First-principles data

Formula	Space group	Method	Density of states at the Fermi level [per eV per atom]
La5PtGe2	Pbam	r²SCAN	0.62
Sc3IrIn2	Cmmm	r²SCAN	0.50
LaYCuAg	#216	r²SCAN	0.65
Y2Ru2Ge	#15	r²SCAN	0.21